Compound  Space group  Functional  Remark  Result
NiSi$_{3}$P$_{4}$  I-42m  r²SCAN with spin–orbit coupling  The undoped crystal's own electrons and holes change the coefficient by 10 μV/K or more up to 10¹⁹ per cm³ at 600 K and up to 10²⁰ at 900 K, and the second set's often at heavier doping and lower temperature too. Those values hang on the gap, and on giving electrons and holes the same relaxation time. r2SCAN usually makes a gap too narrow. HSE06 gives these bands a gap of 0.90 eV  undoped Seebeck coefficient at 300 K 135 μV/K; undoped Seebeck coefficient at 600 K 46 μV/K; undoped Seebeck coefficient at 900 K 11 μV/K
IrBiP  P2$_{1}$/c  r²SCAN with spin–orbit coupling  The undoped crystal's own electrons and holes change the coefficient by 10 μV/K or more up to 10¹⁸ per cm³ at 300 K, up to 10¹⁹ at 600 K and up to 10²⁰ at 900 K, and the second set's often at heavier doping and lower temperature too. Those values, of which some even have their sign reversed, hang on the gap, and on giving electrons and holes the same relaxation time. r2SCAN usually makes a gap too narrow. HSE06 gives these bands a gap of 0.44 eV  thermoelectric power of the undoped crystal along its lowest-resistivity direction at 300 K 196 μV/K; thermoelectric power of the undoped crystal along its lowest-resistivity direction at 600 K 130 μV/K; thermoelectric power of the undoped crystal along its lowest-resistivity direction at 900 K 94 μV/K; intrinsic Seebeck coefficient along the second most conductive axis at 300 K -105 μV/K; intrinsic Seebeck coefficient along the second most conductive axis at 600 K -107 μV/K; intrinsic Seebeck coefficient along the second most conductive axis at 900 K -115 μV/K
TaB  Cmcm  HSE06 with spin–orbit coupling  -  intrinsic Seebeck coefficient along the a axis at 300 K -11 μV/K; intrinsic Seebeck coefficient along the a axis at 600 K -20 μV/K; intrinsic Seebeck coefficient along the a axis at 900 K -27 μV/K; undoped b-axis Seebeck coefficient at 300 K -16 μV/K; undoped b-axis Seebeck coefficient at 600 K -30 μV/K; undoped b-axis Seebeck coefficient at 900 K -42 μV/K
SrSnOTe  Pnma  r²SCAN with spin–orbit coupling  -  intrinsic Seebeck coefficient along the a axis at 600 K -528 μV/K; intrinsic Seebeck coefficient along the a axis at 900 K -330 μV/K; undoped b-axis Seebeck coefficient at 600 K 276 μV/K; undoped b-axis Seebeck coefficient at 900 K 195 μV/K; undoped c-axis Seebeck coefficient at 600 K 804 μV/K; undoped c-axis Seebeck coefficient at 900 K 370 μV/K